DFT results

According to HSE, NaMgMoF6 (P-31c) has a max abs(m) in Mo atomic spheres of 1.76 μ_B.